Within DFT-r2SCAN, stannic sulfide (SnS2) (Fd-3m) is found to have a unit-cell parameter a of 10.44 Å.